{"formula": "BaCu2O4", "sg": "Pnma", "xc": "r2SCAN+U", "theoretical minimum direct band gap [eV]": 1.76}
{"formula": "MgCoIO6", "sg": "P312", "xc": "DFT (r2SCAN)", "principal EFG component V_zz at the O site [×10²¹ V/m²]": -13.2, "(V_xx − V_yy)/V_zz at the O site": 0.92, "O quadrupolar coupling magnitude [MHz]": 8.18, "maximum oxygen nuclear quadrupole resonance (NQR) frequency [MHz]": 2.19}
{"formula": "Zr2MoB2", "sg": "P4/mbm", "xc": "DFT (r2SCAN)", "remark": "metallic, and in good metals electrons carry most of the heat", "Pugh's ratio B/G": 1.54, "v_l [km s⁻¹]": 7.16, "shear sound velocity [km s⁻¹]": 4.22, "mean acoustic wave velocity [km s⁻¹]": 4.68, "Θ_D [K]": 581, "minimum lattice thermal conductivity [W/m·K]": 1.5}
{"formula": "Zn5TeSe4", "sg": "R3m", "xc": "r2SCAN with spin–orbit coupling", "remark": "The undoped crystal's own electrons and holes change the coefficient by 10 μV/K or more up to 10¹⁸ per cm³ at 900 K, and the second set's often at heavier doping and lower temperature too. Those values hang on the gap, and on giving electrons and holes the same relaxation time. r2SCAN usually makes a gap too narrow. HSE06 gives these bands a gap of 1.17 eV", "intrinsic Seebeck coefficient along the a axis at 600 K [μV K⁻¹]": -179, "intrinsic Seebeck coefficient along the a axis at 900 K [μV K⁻¹]": -145, "S_c (undoped, 600 K) [μV K⁻¹]": -713, "S_c (undoped, 900 K) [μV K⁻¹]": -521}